Crystal; Theory; Shortest nearest-neighbour distance across the interface [Å]; Interface dipole [eV]
P63/mmc Ti(10-11) on I-42d AgInS2(103); r²SCAN+rVV10; 2.33; -1.35